Calculated properties

Calculations on Ti5NbRh4 [P4/mmm] with r²SCAN yield a unit-cell volume of 152.2 Å³ and a number of atoms in the cell of 10.
With PBEsol, we obtain for Na3GaI4 [I4/mmm] a cell volume V of 528.0 Å³ and a number of formula units Z of 2.
Calculations on cubic Ag2O [Pn-3m] with PBE yield a conventional cell volume (Z = 2) of 110.9 Å³.
With EAM (force field), we obtain for Pt2AgCu3 [Amm2] a cell volume V (12 atoms) of 159.4 Å³.